Calculations on CuIrSc$_2$ (No. 123) with r²SCAN yield a spectral reflectance R(λ) at 450 nm of 36 %, a spectral reflectance R(λ) at 550 nm of 43 %, a spectral reflectance R(λ) at 633 nm of 47 % and a spectral reflectance R(λ) at 650 nm of 48 %.

With r²SCAN, we obtain for Ga$_2$InY$_6$ (No. 71) a spectral reflectance R(λ) at 450 nm of 45 %, a spectral reflectance R(λ) at 550 nm of 49 %, a spectral reflectance R(λ) at 633 nm of 54 % and a spectral reflectance R(λ) at 650 nm of 54 %.

With r2SCAN+rVV10, we obtain for La$_{10}$Sb$_3$Te$_3$ (No. 189) a spectral reflectance R(λ) at 450 nm of 32 %, a spectral reflectance R(λ) at 550 nm of 27 %, a spectral reflectance R(λ) at 633 nm of 43 % and a spectral reflectance R(λ) at 650 nm of 46 %.

Calculations on SrZnGe (P63/mmc) with r²SCAN yield a spectral reflectance R(λ) at 450 nm of 34 %, a spectral reflectance R(λ) at 550 nm of 51 %, a spectral reflectance R(λ) at 633 nm of 50 % and a spectral reflectance R(λ) at 650 nm of 50 %.